## glassy Si–Y–Al–O–N (30.4 at.% Si, 8.9 at.% Y, 3 at.% Al, 16.2 at.% O and 41.6 at.% N)
r²SCAN+rVV10 results
remark: a learned potential made the glass
electronic dielectric constant: 4.03
static dielectric constant: 11.5

## glassy SiAsSbSe (atomic ratio Si:As:Sb:Se = 18:19:5:58)
r²SCAN+rVV10 results
remark: a learned potential made the glass
electronic dielectric constant: 6.07
static dielectric constant: 8.88

## glassy Si–Li–B–O (21 at.% Si, 13.6 at.% Li, 6.6 at.% B and 58.8 at.% O)
r²SCAN+rVV10 results
remark: a learned potential made the glass
electronic dielectric constant: 2.27
static dielectric constant: 5.18

## glassy SbTeSe (atomic ratio Sb:Te:Se = 48:29:23)
r²SCAN+rVV10 results
remark: a learned potential made the glass
electronic dielectric constant: 17.6
static dielectric constant: 50.4

## glassy Ta–La–O (19.1 at.% Ta, 13.3 at.% La and 67.6 at.% O)
r²SCAN+rVV10 results
remark: a learned potential made the glass
electronic dielectric constant: 4.22
static dielectric constant: 21.7

## glassy Hf–Ti–Zr–O (18 at.% Hf, 8 at.% Ti, 7.3 at.% Zr and 66.7 at.% O)
r²SCAN+rVV10 results
remark: a learned potential made the glass
electronic dielectric constant: 4.82
static dielectric constant: 23.0

## glassy Ti–Zr–Nb–O (12.1 at.% Ti, 10.5 at.% Zr, 9.2 at.% Nb and 68.2 at.% O)
r²SCAN+rVV10 results
remark: a learned potential made the glass
electronic dielectric constant: 4.94
static dielectric constant: 27.2

## glassy Sn–Mg–Ga–O (20.5 at.% Sn, 9.8 at.% Mg, 7.6 at.% Ga and 62.1 at.% O)
r²SCAN+rVV10 results
remark: a learned potential made the glass
electronic dielectric constant: 3.85
static dielectric constant: 13.8

## glassy Si–Mg–O–N (31.1 at.% Si, 12.7 at.% Mg, 19.1 at.% O and 37.1 at.% N)
r²SCAN+rVV10 results
remark: a learned potential made the glass
electronic dielectric constant: 3.55
static dielectric constant: 9.24

## glassy La–Al–Hf–O (23.1 at.% La, 12.2 at.% Al, 3.9 at.% Hf and 60.8 at.% O)
r²SCAN+rVV10 results
remark: a learned potential made the glass
electronic dielectric constant: 3.80
static dielectric constant: 19.9

## glassy Al–Te–O (15.1 at.% Al, 20.8 at.% Te and 64.2 at.% O)
r²SCAN+rVV10 results
remark: a learned potential made the glass
electronic dielectric constant: 3.73
static dielectric constant: 12.7

## glassy AgSiS (atomic ratio Ag:Si:S = 20:23:57)
r²SCAN+rVV10 results
remark: a learned potential made the glass
electronic dielectric constant: 5.59
static dielectric constant: 9.89